When cubic copper(I) nitride is calculated with r2SCAN meta-GGA, the mean on site force constant (Cu) is 142 N/m and the mean on site force constant (N) is 301 N/m.